First-principles data

| formula | space group | system | method | remark | result |
|---|---|---|---|---|---|
| intermetallic La$_{3}$Co$_{2}$Zn$_{2}$(001) slab | C2/m, monoclinic | top layer La, then Zn | r2SCAN meta-GGA | - | WF 2.81 eV |
| manganese hafnium selenide (MnHfSe$_{3}$) | Ama2, orthorhombic | - | r2SCAN+rVV10 | - | electron effective mass parallel to the layers 0.57 m_0; conduction-band density-of-states effective mass 2.0 m_0; conduction band effective density of states N$_{c}$ at room temperature 7.3e+19 per cm³; CB1–CB2 separation within the CBM spin channel 0.19 eV; hole effective mass 1.4 m_0; m$_{h}$* (∥ layers) 1.6 m_0 |
| O3-type NaCrO$_{2}$(10$\bar{1}$4) slab | - | top layer O, then NaCr | r2SCAN+U | - | perpendicular relaxation of the outermost oxygen atoms away from the slab's central plane -0.03 angstrom |
| sodium lead manganese chloride (NaPbMnCl$_{6}$) | C2, monoclinic | - | r2SCAN+U+rVV10 | - | effective valence band density of states (300 K) 2.5e+19 per cm³; splitting between the top valence band and the next same-spin band 0.32 eV; energy separation between the spin-up and spin-down valence-band maxima 0.18 eV |
| mercury zinc telluride (HgZn$_{2}$Te$_{3}$) | Cc, monoclinic | - | the study of doping limits (r2SCAN+rVV10, against HSE06's band edges) | - | n-type Fermi-level pinning position below the conduction band edge 0.313 eV; E$_{pin}$(p-type) − E$_{VBM}$ -0.45 eV |
| Ag1 C6 F5 | Cmcm, orthorhombic | self-trapped electron | r2SCAN+rVV10 | no self-trapped carrier was found | E$_{ST}$ 0.00 eV |
| hafnium telluride (HfTe$_{2}$) | R$\bar{3}$m, rhombohedral | - | r2SCAN+rVV10 | - | lattice strain on going from bulk to free-standing monolayer 0.2 %; interlayer spacing in the crystal 6.96 angstrom; shortest interlayer contact 4.16 angstrom |
| intermetallic Mg$_{2}$SnBi | P4/mmm, tetragonal | - | r2SCAN+rVV10 | - | wavelength at the reflectance minimum 540 nm; reflectance at the local minimum of the reflection spectrum 53 % |
| H2 I1 Rb1 | Pmmn, orthorhombic | at the lattice parameters of CsH$_{2}$I | BEEF-vdW | doubtful: it relaxed to a cell whose proportions differ from the given one's by over 8% | calculated smallest direct gap 4.063 eV |
| 1T'-MoTe$_{2}$(001) deposited on Ca$_{4}$Sb$_{2}$O(001) | - | - | r2SCAN+rVV10 with HSE06 band edges | this method failed a lab check: a barrier's change between two metals on one substrate | Schottky barrier height for electrons 1.51 eV; Schottky barrier height for holes -0.14 eV |
| As2 Ba1 Ge1 O8 | C2/m, monoclinic | under biaxial strain of +0.5% in the (001) plane | DFT (PBEsol) | - | lowest optical-branch frequency at the BZ center (negative for an imaginary mode) 50.77 cm-1 |
| S3 Sb1 Zn1 | C2/m, monoclinic | - | HSE06+D3(BJ) | doubtful: it relaxed to a cell whose proportions differ from the given one's by over 8% | volume 21.4 Å3/atom |